First-principles data

MACE-MPA-0 (machine-learned potential) predicts that Sc2BiRuO6 (space group #146) has a conventional cell volume (hexagonal axes, Z = 3) of 381.3 Å³. DFT-r2SCAN gives Pd3InP (space group #1) a conventional cell volume (10 atoms) of 168.1 Å³. PET-OMat-S (machine-learned potential) predicts that PdO2F (space group #20) has a conventional cell volume (Z = 4) of 197.0 Å³. MACE-MPA-0 (machine-learned potential) gives Co (space group Fm-3m) a conventional cell volume of 43.60 Å³ and a number of atoms in the cell of 4.